DFT results

[HSE06] cubic AlNi4Ge3 (space group Im-3m): conventional cell volume (16 atoms) = 194.8 Å³, volume per atom = 12.17 Å³
[rigid-ion Morse (force field)] trigonal SrZnO2 (strontium zincate) (space group P3121): conventional cell volume (12 atoms) = 185.6 Å³